formula	symmetry	case	functional	result
Ca3Cu2Mn2Sb4	No. 164	neutral missing calcium atom (9-fold site), calculated in a cell of 33 atoms	PBEsol+DMFT	largest lasting moment of a d shell in the paramagnet 3.827 μB; largest instantaneous moment of a d shell 3.928 μB
Co8PtRh	No. 83	-	HSE	calculated band gap 0.0 eV